## zinc-blende ZnS (F-43m), -1% biaxial strain in the (111) plane
r2SCAN results
theoretical bandgap energy: 2.7 eV
experimental value: unstrained ZnS (sphalerite, F-43m): band gap = 3.7 eV (0 K)

## SrGePN3 (Pnma)
r2SCAN results
theoretical bandgap energy: 0.0 eV

## monoclinic Hf<sub>2</sub>TiSe<sub>6</sub> (hafnium titanium selenide) (C2/m)
HSE06 results
theoretical bandgap energy: 0.7 eV

## Ti2Ag (I4/mmm), -1.5% uniaxial strain along [001], other dimensions held
HSE06 results
theoretical bandgap energy: 0.0 eV

## rhombohedral K<sub>2</sub>NaGa<sub>3</sub>F<sub>12</sub> (potassium sodium gallium fluoride) (R-3m)
HSE06 results
theoretical bandgap energy: 7.8 eV

## orthorhombic Zr<sub>2</sub>PtSi<sub>2</sub>Ge (Pmn2<sub>1</sub>)
HSE06 results
theoretical bandgap energy: 0.0 eV

## orthorhombic ZrFeP (zirconium iron phosphide) (Pnma)
r2SCAN results
theoretical bandgap energy: 0.0 eV

## tetragonal K<sub>4</sub>BaCu<sub>2</sub>O<sub>4</sub> (potassium barium copper oxide) (P4<sub>1</sub>2<sub>1</sub>2), nonmagnetic calculation
r²SCAN+U results
theoretical bandgap energy: 2.3 eV

## rhombohedral RbYTe<sub>2</sub> (rubidium yttrium telluride) (R-3m)
r2SCAN results
theoretical bandgap energy: 1.7 eV

## orthorhombic Sr<sub>2</sub>Ni<sub>3</sub> intermetallic (Cmce)
r2SCAN results
theoretical bandgap energy: 0.0 eV

## monoclinic Li<sub>2</sub>PbThSe<sub>4</sub> (lithium lead thorium selenide) (P2/m)
HSE06 results
theoretical bandgap energy: 1.7 eV

## tetragonal Ta<sub>3</sub>Mo<sub>2</sub>Ir intermetallic (P4/mmm)
r2SCAN results
theoretical bandgap energy: 0.0 eV

## trigonal CoAu<sub>3</sub>Al<sub>4</sub> intermetallic (P-3m1), in the unit cell of CoAu<sub>3</sub>Sn<sub>4</sub>
OFR2 results
theoretical bandgap energy: 0.0 eV

## tetragonal In<sub>2</sub>AsP (P-4m2)
G0W0 with spin-orbit coupling results
theoretical bandgap energy: 0.8 eV

## monoclinic FeV<sub>2</sub>S<sub>6</sub> (iron vanadium sulfide) (C2/m)
rev-vdW-DF2 results
theoretical bandgap energy: 0.0 eV

## orthorhombic CSe<sub>2</sub> (carbon diselenide) (Pbcn)
DD-r²SCANH results
theoretical bandgap energy: 4.2 eV